DFT results

| formula | space group | system | theory | S (900 K, doping 1e+18 cm⁻³) [uV/K] | S (900 K, doping 1e+19 cm⁻³) [uV/K] | S (900 K, doping 1e+20 cm⁻³) [uV/K] | S (900 K, doping 1e+21 cm⁻³) [uV/K] |
|---|---|---|---|---|---|---|---|
| Cu3Mg2SbO6 | R-3c | conduction-band electrons | r²SCAN with spin–orbit coupling | -585 | -389 | -200 | -58 |